Calculated properties

Q: What does HSE06 give for C49 TiSi2 in Cmcm (uniaxially strained by +1.5% along [001]) (remark: without LO-TO splitting)?
A: The top zone-centre optical mode is 464 cm-1.

Task: estimate the r2SCAN result for the (111) surface of Na2LiAlH6 in Fm-3m (remark: may be polar).
Answer: surface energy γ 0.9 J m⁻²

Task: estimate the r2SCAN result for LaZr8 in I4/mmm.
Answer: σ_abs/V for a small spherical nanoparticle in water at λ = 400–700 nm 14 μm²/μm³ and σ_abs/V for a small spherical nanoparticle in water at λ = 700–1350 nm 4.0 μm²/μm³

Q: What does r2SCAN give for alpha-Li5AlO4?
A: The elastic constant C11 is 159 GPa, the elastic constant C12 is 54.1 GPa, the elastic constant C13 is 59.0 GPa, the elastic constant C22 is 158 GPa, the elastic constant C23 is 52.9 GPa and the elastic constant C33 is 150 GPa.